We ran SevenNet-0+D3(BJ) (machine-learned potential) on Ge2Li8O7S [Pm] and found that its unit cell volume is 189.0 Å³ and its number of formula units Z is 1.
We ran HSE06 hybrid DFT on MoSSe [Pnma] and found that its cell volume is 205.1 Å³ and its number of formula units Z is 4.
We ran PET-OMat-S (machine-learned potential) on PbSb2O6-type CaO6Sb2 and found that its cell volume is 125.0 Å³, its number of atoms in the cell is 9 and its volume per atom is 13.89 Å³.
We ran r2SCAN+rVV10 on the silver lead plutonium chloride AgPbPuCl6 [P4_2nm] and found that its unit-cell volume (Z = 2) is 531.0 Å³.
We ran DFT (PBEsol) on intermetallic PtCuAl4 [C2/m] and found that its unit-cell volume (Z = 4) is 394.2 Å³ and its volume per atom is 16.42 Å³.
When O6Si2Sn [C2] is calculated with rigid-ion Morse (force field), the unit cell volume (18 atoms) is 266.7 Å³.
When the silver lead arsenide AgPbAs [P4_2/mmc] is calculated with AM05, the unit cell volume (Z = 2) is 165.9 Å³.
When Ba2Hf2O5S [I4/mmm] is calculated with SevenNet-0 (machine-learned potential), the unit cell volume (Z = 2) is 328.9 Å³.
When the potassium calcium hafnium sulfide K2CaHfS4 [P2/m] is calculated with PET-OMat-S (machine-learned potential), the cell volume V (Z = 1) is 199.7 Å³.
We ran DFT (PBEsol) on intermetallic Fe6CoNi5 [P4/mmm] and found that its volume of the unit cell is 129.4 Å³ and its number of atoms in the cell is 12.
When NaCl-type BiSc is calculated with PET-OMAD-S (machine-learned potential), the unit-cell volume (8 atoms) is 209.2 Å³.
When S3SeSnV [Pm] is calculated with rVV10, the cell volume V (6 atoms) is 132.0 Å³.
When the hafnium tungsten molybdenum nitride HfW2Mo3N6 [P-3m1] is calculated with PET-OMat-S (machine-learned potential), the cell volume (Z = 1) is 124.6 Å³.
We ran MACE-MPA-0 (machine-learned potential) on intermetallic Nb7Ni [I4/mmm] and found that its cell volume is 277.0 Å³ and its number of formula units Z is 2.
When ordered Ge2.5Si0.5C2 [Cm] is calculated with r2SCAN meta-GGA, the unit cell volume is 281.3 Å³ and the number of atoms in the cell is 20.
When intermetallic CaPdZn [Pnma] is calculated with r2SCAN meta-GGA, the unit-cell volume is 239.3 Å³ and the number of atoms in the cell is 12.